{"compound": "cinnabar (HgS)", "space_group": "P3_221", "system": "substitutional Au on the Hg site", "method": "r2SCAN+rVV10, against HSE06's band edges", "EA − EV [eV]": 0.76, "deepest defect transition level, from the nearer of the VBM and CBM [eV]": 0.76, "defect PL peak position [eV]": 0.86, "classical carrier capture barrier ΔEb [eV]": 0.32}
{"compound": "Ag2CdSiSe3S", "space_group": "Cm", "system": "substitutional Ga on the Si site", "method": "a hydrogen-like model (on r2SCAN+rVV10's band mass)", "remark": "a hydrogen-like estimate", "EA − EV [eV]": 0.11, "deepest defect transition level, from the nearer of the VBM and CBM [eV]": 0.11}